DFT results

1. ClLaO₄Tc (C2/m): r2SCAN E_hull 29 meV/atom, cohesive energy per atom 5.60 eV per atom, ρ_calc 4.13 g/cm³
2. Mg₅Pd₁₀Si₁₆ (F4̄3m): HSE06 + SOC S_undoped(300 K) with DOS scattering -18 μV K⁻¹, S_undoped(600 K) with DOS scattering -30 μV K⁻¹, S_undoped(900 K) with DOS scattering -6 μV K⁻¹
3. bismuth triselenide (C2/m), Br-on-Se substitution, site 4i at 0.43 0 0.14, in the growth that favours it most: r2SCAN+rVV10 with HSE06 band edges formation energy at the VBM for charge state +1 -0.15 eV, formation energy at the VBM for charge state 0 0.69 eV
4. Mg2InSbO6 (R3): r2SCAN formation enthalpy -2.25 eV per atom
5. KBeSnCl5 (C2/c): r2SCAN+rVV10 avg. Bader vol. (K) 22.5 Å³, avg. Bader vol. (Be) 1.9 Å³, avg. Bader vol. (Sn) 22.4 Å³, avg. Bader vol. (Cl) 34.1 Å³
6. TlCrO4Br (C2/m): r2SCAN E_hull 23 meV/atom, cohesive energy per atom 3.89 eV per atom, ρ_calc 5.02 g/cm³, formation enthalpy with spin-orbit coupling -1.264 eV per atom
7. N₁₆Zr₁₅ (P1̄): r2SCAN H adsorption energy (r2SCAN) -0.28 eV
8. Al₇Au₂Zr₃ (R3̄m): r2SCAN density of states at the Fermi level 0.31 per eV per atom